| compound | space group | method | remark | result |
|---|---|---|---|---|
| BeHg4S4Te | R3m | HSEsol | - | volume of the unit cell (hexagonal axes) 732.2 Å³; number of atoms in the cell 30 |
| MgZnGe2As4 | I-4 | r2SCAN-L | - | unit cell volume 380.2 Å³; number of formula units Z 2 |
| AgTiVO5 | Cc | r2SCAN+rVV10 | - | conventional cell volume (Z = 4) 408.6 Å³ |
| BaSrScAlTe5 | Cmc2_1 | r²SCAN | - | unit cell volume 1217 Å³; number of atoms in the cell 36; volume per atom 33.81 Å³ |
| Ti2SnO4 | P21/c | r2SCAN+U+rVV10 | - | unit cell volume (28 atoms) 334.0 Å³ |
| Pd2CdTl intermetallic | P4/mmm | r²SCAN | - | unit-cell volume 71.24 Å³; number of atoms in the cell 4; volume per atom 17.81 Å³ |
| In2TeS | Ima2 | PBE | - | unit cell volume 487.7 Å³; number of formula units Z 4; volume per atom 30.48 Å³ |
| magnesium cadmium mercury telluride (MgCdHg2Te4) | Pmm2 | r²SCAN | - | unit cell volume 280.0 Å³; number of formula units Z 1; volume per atom 35.00 Å³ |
| ScNi4Sn6 | I-42m | r²SCAN | - | volume of the unit cell (Z = 2) 418.0 Å³ |
| GdNi | Cmcm | optB88-vdW | - | volume of the conventional unit cell (Z = 4) 162.0 Å³ |
| SrScIr4 intermetallic | F-43m | SevenNet-l3i5 (machine-learned potential) | - | unit cell volume 435.8 Å³; number of formula units Z 4 |
| cobalt nickel silicide (CoNiSi4) | C2/m | LDA | - | volume of the unit cell 298.7 Å³; number of atoms in the cell 24 |
| IrPt2Sn4 intermetallic | R-3m | r²SCAN | - | unit cell volume (hexagonal axes, Z = 3) 441.3 Å³ |
| TiCu2Al intermetallic | P6_3/mmc | r2SCAN-L | - | cell volume (8 atoms) 112.0 Å³; volume per atom 14.00 Å³ |
| francium lithium sulfide (FrLiS) | P4/nmm | r2SCAN+rVV10 | - | unit cell volume 160.9 Å³; number of formula units Z 2; volume per atom 26.81 Å³ |
| cadmium zinc telluride (CdZnTe2) | P3m1 | r²SCAN | - | cell volume 510.5 Å³; number of formula units Z 4 |
| thortveitite-type Mg2As2O7 | - | PBEsol | - | cell volume V (Z = 2) 265.6 Å³; volume per atom 12.07 Å³ |
| strontium lead copper oxide (SrPbCu4O6) | C2/m | PBEsol | - | unit cell volume 318.9 Å³; number of formula units Z 2 |
| magnesium ruthenium arsenide (MgRuAs) | P-62m | TM | - | volume of the conventional unit cell (9 atoms) 138.3 Å³ |
| strontium zirconium titanium oxide (Sr2ZrTiO6) | P4mm | PBE | - | volume of the unit cell 135.7 Å³; number of formula units Z 1; volume per atom 13.57 Å³ |
| perovskite BaSnO3 | - | PET-OMAD-S (machine-learned potential) | - | volume of the unit cell 70.23 Å³; number of formula units Z 1 |
| Ta4IrZn3 intermetallic | Pmmm | r²SCAN | - | unit-cell volume (Z = 1) 126.2 Å³ |
| IrCuAl2 intermetallic | Fm-3m | MS1 | - | unit cell volume (16 atoms) 212.0 Å³ |
| indium tin bismuth antimonide (In4Sn4Bi3Sb) | P-43m | AM05 | - | unit cell volume (12 atoms) 389.6 Å³ |
| Ti2W3 | R-3m | r²SCAN | - | unit cell volume (hexagonal axes) 240.0 Å³; number of formula units Z 3 |
| In4S3Te3 | C2/m | r2SCAN+D3(BJ) | - | unit cell volume 556.7 Å³; number of formula units Z 2 |
| Ir2CoGa intermetallic | P4/mmm | HSE06 | not the ground state; doubtful | unit cell volume (Z = 1) 53.93 Å³ |
| BaPdS2 | Cmcm | r2SCAN+rVV10 | - | unit cell volume (16 atoms) 405.3 Å³ |
| Gd12Fe2In3 intermetallic | I4/mmm | PBE+U | - | conventional cell volume (34 atoms) 970.7 Å³ |
| UOsIrBe2 intermetallic | P4/nmm | r²SCAN | - | unit-cell volume 145.1 Å³; number of formula units Z 2 |
| SrMg4Ir | Pmma | r²SCAN | - | unit cell volume 293.2 Å³; number of atoms in the cell 12; volume per atom 24.43 Å³ |
| potassium sodium tungsten oxide (K2Na2WO5) | C2/m | r2SCAN+rVV10 | - | cell volume 633.6 Å³; number of formula units Z 4 |